orthorhombic HfTi2O6(311) in Pbcn was studied in r2SCAN, where its surface energy equals 1.20 J/m².